First-principles data

formula	symmetry	system	theory	remark	result
CdZn3S2Se2	Pm	-	r²SCAN	-	hole effective mass (harmonic mean over directions) 0.392 mₑ
Ga2SeO6	P4_2/mnm, tetragonal	-	r²SCAN	-	elastic shear modulus 113 GPa; E-modulus 290 GPa; Poisson's ratio ν 0.28; crystal density 6.03 g/cc; bulk modulus B 211 GPa; universal anisotropy factor AU 1.1
magnesium boron nitride	P6_3/m, hexagonal	-	r²SCAN	-	√⟨u²⟩ per Cartesian component for Mg at 0 K 0.050 Å; √⟨u²⟩ per Cartesian component for B at 0 K 0.051 Å; √⟨u²⟩ per Cartesian component for N at 0 K 0.051 Å
Cu8Sb	I4/mmm, tetragonal	(110) surface plane, 11.0 Å thick layer	WC	-	computed band-gap energy 0.00 eV
krypton	P6_3/mmc, hexagonal	-	LDA	without LO-TO splitting	highest-frequency Γ mode without LO–TO splitting 68 cm-1
AlGeSe	R-3m	-	r²SCAN+rVV10	-	V/N 24.2 Å³ per atom
PtGa	Pnma, orthorhombic	-	r²SCAN	-	interband imaginary permittivity ε″ at 0.5 eV 25; interband imaginary permittivity ε″ at 0.75 eV 14; interband imaginary permittivity ε″ at 1 eV 14; interband imaginary permittivity ε″ at 1.25 eV 11; interband imaginary permittivity ε″ at 1.5 eV 11; interband imaginary permittivity ε″ at 2 eV 15
InAl2B28	P1	-	r²SCAN	-	elastic shear modulus 177 GPa; E-modulus 405 GPa; Poisson's ratio ν 0.14; crystal density 3.17 g/cc; bulk modulus B 188 GPa; universal anisotropy factor AU 0.24